Compound & Symmetry & Theory & Result \\
\hline
ordered Mg$_{0.25}$Cd$_{0.25}$Zn$_{0.5}$O & P4mm & rev-vdW-DF2 & volume of the unit cell 93.20 Å³; number of atoms in the cell 8 \\
CrY$_2$SbO$_7$ & Imma & HSE06 & volume of the unit cell 524.9 Å³; number of formula units Z 4; volume per atom 11.93 Å³ \\
HgCdOSe & Pca2$_1$ & PBEsol & volume of the unit cell (Z = 4) 338.3 Å³ \\
Ag$_2$BaP$_4$ & I4/mmm & r2SCAN & volume of the unit cell 312.8 Å³; number of atoms in the cell 14; volume per atom 22.34 Å³ \\
Al$_4$YSr & F$\bar{4}$3m & PBEsol & volume of the unit cell (Z = 4) 508.2 Å³; volume per atom 21.17 Å³ \\
V2Pt & Fmmm & PBEsol & volume of the unit cell 164.6 Å³; number of atoms in the cell 12; volume per atom 13.72 Å³ \\
Cd$_5$Mg$_2$STe$_6$ & Cm & r2SCAN & volume of the unit cell (Z = 2) 927.9 Å³ \\
Cu$_3$AgLi$_4$F$_{12}$ & Im$\bar{3}$ & r2SCAN & volume of the unit cell (40 atoms) 401.2 Å³ \\